Computed values

* orthorhombic Pd₆AuCu₂Sn₃ intermetallic (Pmmm), -0.75% isotropic strain within the (010) plane: r²SCAN (remark: without LO-TO splitting) top zone-centre optical mode 199 cm-1
* monoclinic tantalum vanadium oxide (TaVO₄) (P2/c): r2SCAN+U root-mean-square displacement of Ta along one axis at 298 K 0.056 Å, root-mean-square displacement of V along one axis at 298 K 0.059 Å, root-mean-square displacement of O along one axis at 298 K 0.071 Å